According to r2SCAN, CaAgW₂O₈ (P1̄, no. 2) has a Pugh ratio (K/G) of 1.93, a speed of sound (longitudinal) of 4.47 km/s, a transverse wave speed c_T of 2.47 km/s, a mean acoustic wave velocity of 2.76 km/s, a Debye temperature T_D of 349 K and a minimum phonon thermal conductivity of 0.95 W/(m·K).

At the r2SCAN level, Cd3Se2Te (P3m1) (remark: without LO-TO splitting) shows a highest optical phonon frequency at Γ of 189 cm-1.

According to r2SCAN, Pd₃SnO₆ (Cmmm, no. 65) has a (ρλ)_max (worst transport axis) of 331 ×10⁻¹⁶ Ω m².

According to r2SCAN, Gd5Sn3 (P63/mcm) has a Sn atomic magnetic moment μ(Sn) of -0.16 μ_B.

At the r2SCAN+rVV10 level, CsBeAuS₂ (Cmme, no. 67) shows a volume per atom of 23.6 Å3/atom.

At the PET-OMat-S (machine-learned potential) level, Sc₆CoNi₃Zn₂ (I4mm, no. 107) shows a volume per atom of 16.7 Å3/atom.

According to r2SCAN, NbMo3B4 (Amm2) has a volume-specific absorption cross-section σ_abs/V of a small sphere in H₂O (400–700 nm) of 15 μm²/μm³ and a volume-specific absorption cross-section σ_abs/V of a small sphere in H₂O (700–1350 nm) of 4.5 μm²/μm³.

According to HSE06, Nb_Sn in SnS₂ (R3̄m, no. 166) (Wyckoff position 6c at (0, 0, 0.44)) has a (+1/0) charge transition level above the VBM of 1.08 eV and a donor ionization energy (+1/0) of 1.19 eV.

According to HSE06, GeS₂ (Fdd2, no. 43) (uniaxial [010] strain of +0.8%) has a calculated minimum direct band gap of 3.626 eV, a strain energy of 0.309 meV/atom and a uniaxial stress σ (positive in tension) of 0.429 GPa.

At the rev-vdW-DF2 level, MoTeSe (P3̄m1, no. 164) shows a volume per atom of 22.9 Å3/atom.

According to PBEsol, Cr₇Ga (I4/mmm, no. 139) (remark: doubtful) has a formation energy of 0.02 eV atom⁻¹.

According to r2SCAN+rVV10, La₆SiSb₂Te₃ (C2/m, no. 12) has a 5d-projected electron count per La site in the occupied bands of 2.0, a 4f-projected electron count per La site in the occupied bands of 0.2, a normalized first moment of the occupied La 4f projected density of states about E_F of -1.99 eV, a 3p-projected electron count per Si site in the occupied bands of 3.1, a normalized first moment of the occupied Si 3p projected density of states about E_F of -1.36 eV and a 5s-projected electron count per Sb site in the occupied bands of 1.5.